First-principles data

When tetragonal MnLiAs in P4/nmm is calculated with revTPSS (remark: not the ground state), the unit cell volume is 80.78 Å³, the number of atoms in the cell is 6 and the volume per atom is 13.46 Å³.

When hexagonal CoV₅Sb₃ in P6₃/mcm is calculated with PBE, the unit cell volume is 284.9 Å³ and the number of atoms in the cell is 18.

We ran HSE06 on hexagonal GdKPo₂ in P6₃/mmc and found that its unit cell volume is 312.6 Å³ and its number of formula units Z is 2.

We ran MACE-MPA-0 (machine-learned potential) on monoclinic RuMoN₂ in C2/c (remark: doubtful: the cells may differ in a second way, such as a distortion that only some of them made, so their differences needn't come from the stated change) and found that its unit cell volume (32 atoms) is 309.8 Å³.